DFT results

Q: What does DFT (r2SCAN) give for hexagonal ZrRhIn (space group P$\bar{6}$2m)?
A: The ρλ product along the least favorable axis is 27.2 ×10⁻¹⁶ Ω m².

Task: estimate the DFT (r2SCAN) result for hexagonal Sc$_{3}$Mg (space group P6$_{3}$/mmc).
Answer: ρλ product along the least favorable axis 22.2 ×10⁻¹⁶ Ω m² and spin polarization P of the electric current 19 %

Q: What does DFT (r2SCAN) give for Na2Li5Sn4 (space group R-3m)?
A: The ρλ product along the least favorable axis is 489 ×10⁻¹⁶ Ω m².

Task: estimate the DFT (r2SCAN) result for hexagonal CaMg$_{3}$Pd$_{2}$ (space group P6/mmm).
Answer: ρλ product along the least favorable axis 17.3 ×10⁻¹⁶ Ω m² and spin polarization P of the electric current 6 %

Task: estimate the DFT (r2SCAN) result for tetragonal Nb$_{3}$Ru$_{5}$B$_{2}$ (space group P4/mbm).
Answer: ρλ product along the least favorable axis 87.8 ×10⁻¹⁶ Ω m²

Q: What does DFT (r2SCAN) give for monoclinic RbPtPb (space group C2/m)?
A: The ρλ product along the least favorable axis is 194 ×10⁻¹⁶ Ω m².

Task: estimate the DFT (r2SCAN) result for tetragonal TiW$_{6}$Cr (space group P4/mmm).
Answer: ρλ product along the least favorable axis 12.6 ×10⁻¹⁶ Ω m²

Task: estimate the DFT (r2SCAN) result for orthorhombic SrLa$_{2}$Ag$_{2}$ (space group Cmcm).
Answer: ρλ product along the least favorable axis 35.6 ×10⁻¹⁶ Ω m²